First-principles data

| formula | symmetry | functional | result |
|---|---|---|---|
| Na2O7Se2 | P-1, triclinic | hybrid DFT (HSE06) | volume of the unit cell 324.7 Å³; number of formula units Z 2 |
| intermetallic RuCoGa2 | C2/m, monoclinic | r2SCAN+rVV10 | volume of the conventional unit cell (8 atoms) 99.90 Å³ |
| intermetallic TiIr4Zn2In | P4/mmm, tetragonal | DFT (r2SCAN) | unit-cell volume (Z = 1) 117.0 Å³ |
| Na5VS4 | Pbca | hybrid DFT (HSE06) | unit-cell volume (80 atoms) 1962 Å³; volume per atom 24.53 Å³ |
| AlGa5P3Sb3 | R3, rhombohedral | DFT-PBE | cell volume V (hexagonal axes, Z = 3) 927.4 Å³ |
| niobium lead sulfide (Nb2PbS) | Imm2, orthorhombic | DFT-PBEsol | cell volume V 151.6 Å³; number of atoms in the cell 8 |
| HgP4Sc4Te | R3m, rhombohedral | MS0 | cell volume (hexagonal axes, 30 atoms) 619.5 Å³; volume per atom 20.65 Å³ |
| LaSiCN | Cmce | hybrid DFT (HSE06) | unit cell volume 446.7 Å³; number of atoms in the cell 32 |